* SiH3F in Cmc21: r²SCAN unit cell volume 287.8 Å³, number of atoms in the cell 20, volume per atom 14.39 Å³
* ScTi3N4 in Pm-3m: LDA unit cell volume (8 atoms) 75.76 Å³
* TaW4C5 in Amm2: r²SCAN unit cell volume (20 atoms) 212.2 Å³, volume per atom 10.61 Å³
* BaSr2CaPt in P4/mmm: r²SCAN unit cell volume (Z = 1) 226.2 Å³
* AlNbN2Br2 in Pm: PBE+D3(BJ) unit cell volume 103.6 Å³, number of formula units Z 1, volume per atom 17.27 Å³
* BiF4 in P4/nbm: r2SCAN+rVV10 unit cell volume 138.5 Å³, number of formula units Z 2, volume per atom 13.85 Å³
* In4Al4PAs7 in R3m: HISS+SOC unit cell volume (hexagonal axes) 1192 Å³, number of atoms in the cell 48
* Na2HgSiS3Te in Cm: HSE06 unit cell volume 411.4 Å³, number of atoms in the cell 16, volume per atom 25.71 Å³
* RhAgCu2 in Pmm2: HSE06 unit cell volume 110.8 Å³, number of atoms in the cell 8
* TiPtSi in P-62m: PET-OMat-S (machine-learned potential) unit cell volume 135.4 Å³, number of atoms in the cell 9
* InAl5PSb5 in P3m1: PBEsol unit cell volume 340.7 Å³, number of atoms in the cell 12
* NiAg in P-6m2: PET-OMat-S (machine-learned potential) unit cell volume (Z = 1) 28.52 Å³
* CaAuInGa in C2/m: HSE12 unit cell volume (16 atoms) 347.8 Å³, volume per atom 21.74 Å³
* CaBi2SnO6 in R-3: SevenNet-l3i5 (machine-learned potential) unit cell volume (hexagonal axes) 467.5 Å³, number of atoms in the cell 30, volume per atom 15.58 Å³
* monoclinic RuP4: r²SCAN unit cell volume 154.9 Å³, number of atoms in the cell 10
* Ga6AlN2As5 in Cm: PBEsol unit cell volume (Z = 2) 526.8 Å³, volume per atom 18.81 Å³
* L21 TiNi2Ga: r²SCAN unit cell volume 198.8 Å³, number of formula units Z 4
* FeIrB in Fdd2: MACE-MPA-0 (machine-learned potential) unit cell volume 565.7 Å³, number of atoms in the cell 48, volume per atom 11.79 Å³
* KPCO in R3m: SevenNet-0 (machine-learned potential) unit cell volume (hexagonal axes) 380.6 Å³, number of atoms in the cell 12, volume per atom 31.72 Å³
* corundum-type In2O3 in R-3c: PET-OMAD-S+D3(BJ) (machine-learned potential) unit cell volume (hexagonal axes, Z = 6) 377.2 Å³
* ZrTaC2 in P4/mmm: PBEsol unit cell volume 46.99 Å³, number of atoms in the cell 4, volume per atom 11.75 Å³
* Sr3CaSO3 in Amm2: MS-PBEl unit cell volume (Z = 2) 311.2 Å³, volume per atom 19.45 Å³
* Ba3AlSb3 in Cmce: r2SCAN+rVV10 unit cell volume 2156 Å³, number of atoms in the cell 56, volume per atom 38.50 Å³
* Au2InZn3 in P-4m2: LDA unit cell volume 112.4 Å³, number of formula units Z 1, volume per atom 18.73 Å³
* YCoAl2 in Cmcm: PBEsol unit cell volume 274.9 Å³, number of formula units Z 4
* WNiP in P-62m: MACE-MPA-0 (machine-learned potential) unit cell volume 110.0 Å³, number of formula units Z 3
* MgNi2V2O8 in Cmce: r²SCAN unit cell volume 554.3 Å³, number of atoms in the cell 52
* wurtzite LiBr: r²SCAN unit cell volume 100.1 Å³, number of formula units Z 2
* BaYSiH in P-6m2: PBE unit cell volume 101.0 Å³, number of atoms in the cell 4, volume per atom 25.25 Å³
* InGaSb2 in Pmm2: PBEsol unit cell volume 99.79 Å³, number of formula units Z 1
* InGaPSb in I-4m2: PBE unit cell volume (32 atoms) 901.0 Å³
* NiFe in P-6m2: PBE unit cell volume (Z = 1) 22.60 Å³